Calculated properties

With r2SCAN+rVV10, we obtain for Rb2CaCuBr6 (P4/mmm) an E$_f$ of -1.59 eV per atom.
With r2SCAN, we obtain for Ca$_3$PtIn$_3$Si$_2$ (#189) an E$_f$ of -0.68 eV per atom.
With r2SCAN, we obtain for Lu3ScO6 (Ia-3) an E$_f$ of -3.85 eV per atom.
With revTPSS, we obtain for MgBeZn$_4$S$_6$ (#8) (remark: doubtful: it includes the strain energy of another functional's geometry) an E$_f$ of -0.90 eV per atom.
With r2SCAN, we obtain for RbY(TeO$_3$)$_2$ (#62) an E$_f$ of -2.04 eV per atom.
With AM05, we obtain for Ni$_4$LiSb (#12) (remark: doubtful: it includes the strain energy of another functional's geometry) an E$_f$ of -0.16 eV per atom.
With r2SCAN+rVV10, we obtain for Ag$_2$PbSnBr$_6$ (#148) an E$_f$ of -0.70 eV per atom.
Calculations on KBaBiHgO$_6$ (#216) with r2SCAN yield an E$_f$ of -1.18 eV per atom.
With r2SCAN, we obtain for Pb$_3$ZrTi$_2$O$_9$ (#25) an E$_f$ of -2.59 eV per atom.
With r2SCAN, we obtain for Sc$_4$ZrN$_4$ (#87) an E$_f$ of -1.89 eV per atom.
Calculations on RbNdW$_2$O$_8$ (#15) with r2SCAN yield an E$_f$ of -2.75 eV per atom.
With revTPSS, we obtain for Ba$_3$S$_2$Se (#164) an E$_f$ of -2.21 eV per atom.
Calculations on TaMoRhCo (#69) with GAM yield an E$_f$ of -0.05 eV per atom.
With PBEsol, we obtain for Na$_2$Ga$_2$SSe$_3$ (#5) an E$_f$ of -0.86 eV per atom.
Calculations on Sr$_{15}$LaTa$_7$TcO$_{24}$N$_8$ (#1) with r2SCAN yield an E$_f$ of -2.70 eV per atom.
With r2SCAN, we obtain for Ba$_2$NbN$_3$ (#15) an E$_f$ of -1.26 eV per atom.
Calculations on HgPb$_2$Cl$_4$ (#12) with rSCAN (remark: doubtful: it includes the strain energy of another functional's geometry) yield an E$_f$ of -1.10 eV per atom.
With r2SCAN, we obtain for Hf$_3$TiC$_2$As$_2$ (#156) an E$_f$ of -1.06 eV per atom.
With optB88-vdW, we obtain for Ta$_4$Nb$_3$ (#139) an E$_f$ of 0.00 eV per atom.
With r2SCAN+rVV10, we obtain for C18H10F4I2OS (P-1) an E$_f$ of -0.19 eV per atom.
Calculations on Ca$_2$LiCdGa$_6$ (#115) ((1+1) SL) with PET-MAD-S 1.6 (machine-learned potential) yield an E$_f$ of -0.43 eV per atom.
Calculations on NbAu (#11) with HSE06 yield an E$_f$ of -0.12 eV per atom.
Calculations on Hg$_2$In$_2$S (#166) with r2SCAN yield an E$_f$ of -0.26 eV per atom.
With r2SCAN+rVV10, we obtain for C$_{15}$H$_{12}$N$_2$O$_2$ (#9) an E$_f$ of -0.06 eV per atom.
Calculations on ZnH$_4$O$_2$BrCl (#8) with HSE06 yield an E$_f$ of -1.08 eV per atom.
Calculations on tetragonal Au2TbSi2 (I4/mmm, tetragonal) with r2SCAN yield an E$_f$ of -0.61 eV per atom.
With r2SCAN, we obtain for La$_5$Ag$_2$Bi (#140) an E$_f$ of -0.44 eV per atom.
Calculations on Al2Sn4O11 (P-1) with SevenNet-l3i5+D3(BJ) (machine-learned potential) yield an E$_f$ of -2.02 eV per atom.
Calculations on C$_{12}$H$_{14}$Cl$_8$N$_2$Sb$_2$ (#2) with r2SCAN+rVV10 yield an E$_f$ of -0.36 eV per atom.
With r2SCAN, we obtain for MgIrSi2 (Cmcm) an E$_f$ of -0.56 eV per atom.
Calculations on ZrGe (#225) (NM calculation) with r2SCAN yield an E$_f$ of -0.86 eV per atom.
Calculations on Ca$_5$Pt$_3$ (#140) with r2SCAN yield an E$_f$ of -0.84 eV per atom.